Computed values

Ag2ZnSi2 [C2/m]; HSE; unit-cell volume: 181.2 Å³; number of atoms in the cell: 10; volume per atom: 18.12 Å³
CsTe4 [P21/c]; HSEsol; unit-cell volume (20 atoms): 795.4 Å³; volume per atom: 39.77 Å³
Pt8AgAu [P2/m]; r²SCAN; unit-cell volume: 156.3 Å³; number of formula units Z: 1
Fe3CoPd3Ni5 [Pmm2]; optB86b-vdW; unit-cell volume: 144.3 Å³; number of formula units Z: 1; volume per atom: 12.02 Å³
rock-salt LaAs [Fm-3m]; r²SCAN; unit-cell volume (Z = 4): 238.5 Å³
Ti4W [P21/m]; r²SCAN; unit-cell volume (10 atoms): 168.7 Å³; volume per atom: 16.87 Å³
EuSi2 [P4132]; GGA-PBEsol; unit-cell volume (Z = 4): 253.7 Å³
Hf3TaCN3 [Pmmm]; GGA-PBEsol; unit-cell volume (Z = 1): 90.76 Å³
Rb2PbO3 [Cmc21]; r2SCANh; unit-cell volume (24 atoms): 485.5 Å³; volume per atom: 20.23 Å³
CuInGa4O8 [F-43m]; r²SCAN; unit-cell volume: 607.8 Å³; number of formula units Z: 4
Li3SbS4 [I-42m]; r²SCAN; unit-cell volume: 348.7 Å³; number of atoms in the cell: 16
V2O5 [C2/m]; r2SCAN+rVV10; unit-cell volume: 363.2 Å³; number of formula units Z: 4
Cs2ZnMnF6 [P4/mmm]; r2SCAN+U; unit-cell volume (10 atoms): 156.1 Å³
MnRh3Sb4 [C2/c]; r2SCAN+rVV10; unit-cell volume (32 atoms): 622.4 Å³
Sc3SnC [Pm-3m]; LDA; unit-cell volume: 87.24 Å³; number of atoms in the cell: 5
Sr2GdRuO6 [P21/c]; r²SCAN; unit-cell volume: 278.4 Å³; number of atoms in the cell: 20; volume per atom: 13.92 Å³
PdTiS2 [Pnma]; r2SCAN+rVV10; unit-cell volume: 252.2 Å³; number of formula units Z: 4
BiAsTe3 [P21/m]; GGA-PBEsol; unit-cell volume: 318.8 Å³; number of formula units Z: 2; volume per atom: 31.88 Å³
cubic CoO [Fm-3m]; rVV10; unit-cell volume (8 atoms): 75.52 Å³
SnGeO4 [I41md]; MACE-MPA-0 (machine-learned potential); unit-cell volume: 268.1 Å³; number of atoms in the cell: 24
chalcopyrite CuBSe2 [I-42d]; LDA; unit-cell volume: 257.5 Å³; number of formula units Z: 4; volume per atom: 16.09 Å³
SnPbSi2O8 [P2/m]; r²SCAN; unit-cell volume (12 atoms): 123.2 Å³
Sc6AlInN8 [P2/m]; GGA-PBE; unit-cell volume (16 atoms): 181.8 Å³
MgRhAgGa [F-43m]; PET-OMAD-S (machine-learned potential); unit-cell volume (16 atoms): 239.0 Å³; volume per atom: 14.94 Å³